Simulation summary

AlRhCa₂ (R3m) was studied in r²SCAN+rVV10, where its calcium 3d density of states at the Fermi energy per eV per calcium atom equals 0.38, its rhodium 4d density of states at the Fermi energy per eV per rhodium atom equals 0.35 and its aluminum 3p density of states at the Fermi energy per eV per aluminum atom equals 0.61.
AuNb₆Ta₅ (Immm) was studied in r2SCAN, where its tantalum 5d density of states at the Fermi energy per eV per tantalum atom equals 0.82, its niobium 4d density of states at the Fermi energy per eV per niobium atom equals 0.85 and its gold 5d density of states at the Fermi energy per eV per gold atom equals 0.13.
Pt₂LiNa₂O₆ (C2/m) was studied in r2SCAN, where its platinum 5d density of states at the Fermi energy per eV per platinum atom equals 1.19 and its oxygen 2p density of states at the Fermi energy per eV per oxygen atom equals 0.54.
Au₂RhHf (P4/nmm) was studied in r2SCAN, where its hafnium 5d density of states at the Fermi energy per eV per hafnium atom equals 0.72, its rhodium 4d density of states at the Fermi energy per eV per rhodium atom equals 0.35 and its gold 5d density of states at the Fermi energy per eV per gold atom equals 0.093.
Within r2SCAN, Al₁₂FeMn (Amm2) is found to have a manganese 3d density of states at the Fermi energy per eV per manganese atom of 0.57, an iron 3d density of states at the Fermi energy per eV per iron atom of 0.49 and an aluminum 3p density of states at the Fermi energy per eV per aluminum atom of 0.13.
Within r2SCAN, RuNiScY (P4mm) is found to have an yttrium 4d density of states at the Fermi energy per eV per yttrium atom of 0.28, a scandium 3d density of states at the Fermi energy per eV per scandium atom of 0.29, a nickel 3d density of states at the Fermi energy per eV per nickel atom of 0.25 and a ruthenium 4d density of states at the Fermi energy per eV per ruthenium atom of 0.26.
Within r2SCAN, Zr₂MgYN (P4/mmm) is found to have an yttrium 4d density of states at the Fermi energy per eV per yttrium atom of 0.51, a zirconium 4d density of states at the Fermi energy per eV per zirconium atom of 0.86 and a nitrogen 2p density of states at the Fermi energy per eV per nitrogen atom of 0.047.
Within r2SCAN, Sn₄CuCo (P4/mmm) is found to have a cobalt 3d density of states at the Fermi energy per eV per cobalt atom of 0.63, a copper 3d density of states at the Fermi energy per eV per copper atom of 0.070, a tin 5s density of states at the Fermi energy per eV per tin atom of 0.080 and a tin 5p density of states at the Fermi energy per eV per tin atom of 0.18.
Within r2SCAN, Ni₆Y₂La (P6/mmm) is found to have a lanthanum 5d density of states at the Fermi energy per eV per lanthanum atom of 0.39, a lanthanum 4f density of states at the Fermi energy per eV per lanthanum atom of 0.030, an yttrium 4d density of states at the Fermi energy per eV per yttrium atom of 0.39 and a nickel 3d density of states at the Fermi energy per eV per nickel atom of 0.26.
Within r2SCAN, Ca3Pd2Pt (Cmmm) is found to have a calcium 3d density of states at the Fermi energy per eV per calcium atom of 0.21, a palladium 4d density of states at the Fermi energy per eV per palladium atom of 0.14 and a platinum 5d density of states at the Fermi energy per eV per platinum atom of 0.14.
Pd₅SrAs₃ (Cmcm) was studied in r2SCAN, where its strontium 4d density of states at the Fermi energy per eV per strontium atom equals 0.24, its palladium 4d density of states at the Fermi energy per eV per palladium atom equals 0.29, its arsenic 4s density of states at the Fermi energy per eV per arsenic atom equals 0.037 and its arsenic 4p density of states at the Fermi energy per eV per arsenic atom equals 0.43.
Sr2Pd4ZnSb3 (P-4m2) was studied in r2SCAN, where its strontium 4d density of states at the Fermi energy per eV per strontium atom equals 0.40, its palladium 4d density of states at the Fermi energy per eV per palladium atom equals 0.28, its zinc 3d density of states at the Fermi energy per eV per zinc atom equals 0.005, its antimony 5s density of states at the Fermi energy per eV per antimony atom equals 0.029 and its antimony 5p density of states at the Fermi energy per eV per antimony atom equals 0.51.